Simulation summary

rhombohedral Au<sub>3</sub>Cs<sub>8</sub>Br<sub>4</sub>Cl in R-3m, no. 166 / r²SCAN+rVV10 / energy above hull: 70 meV/atom / cohesive energy: 2.93 eV/atom / density: 4.55 g/cm³ / formation energy with spin-orbit coupling: -1.348 eV/atom
La2CuInS5 in Pnma / r2SCAN / energy above hull: 0.0 meV/atom / cohesive energy: 4.91 eV/atom / density: 5.26 g/cm³
TaVI6 in P-31m / r²SCAN+U+rVV10 / energy above hull: 30 meV/atom / density: 5.72 g/cm³ / formation energy with spin-orbit coupling: -0.580 eV/atom
triclinic CuPbF<sub>6</sub> in P-1, no. 2 / r2SCAN / energy above hull: 0.0 meV/atom / cohesive energy: 3.49 eV/atom / density: 5.79 g/cm³ / formation energy with spin-orbit coupling: -1.954 eV/atom
orthorhombic BiLi<sub>2</sub>Fr in Pmmn, no. 59 / r²SCAN+rVV10 / energy above hull: 0.0 meV/atom / density: 5.48 g/cm³ / formation energy with spin-orbit coupling: -0.583 eV/atom
monoclinic TiCa<sub>2</sub>Na<sub>4</sub>P<sub>4</sub> in Cc, no. 9 / r2SCAN / energy above hull: 0.0 meV/atom / cohesive energy: 3.39 eV/atom / density: 2.19 g/cm³
monoclinic CoCa<sub>2</sub>PoO<sub>6</sub> in P2<sub>1</sub>/c, no. 14 / r²SCAN+U / energy above hull: 54 meV/atom / density: 5.91 g/cm³ / formation energy with spin-orbit coupling: -1.957 eV/atom
gamagarite (Ba<sub>2</sub>FeV<sub>2</sub>O<sub>9</sub>H) / r²SCAN+U / energy above hull: 0.0 meV/atom / density: 4.66 g/cm³
triclinic Fe<sub>2</sub>RaF<sub>7</sub> in P-1, no. 2 / r²SCAN+U / energy above hull: 4 meV/atom / density: 5.59 g/cm³ / formation energy with spin-orbit coupling: -3.089 eV/atom
KLi2VS4 in Ama2 / r²SCAN+rVV10 / energy above hull: 19 meV/atom / cohesive energy: 3.97 eV/atom / density: 2.01 g/cm³
rhombohedral SnGa<sub>2</sub>MgO<sub>6</sub> in R3, no. 146 / r2SCAN / energy above hull: 59 meV/atom / cohesive energy: 4.95 eV/atom / density: 6.04 g/cm³ / formation energy with spin-orbit coupling: -2.174 eV/atom
C11H14N2O4S in P21 / r²SCAN+rVV10 / energy above hull: 217 meV/atom / cohesive energy: 4.71 eV/atom / density: 1.50 g/cm³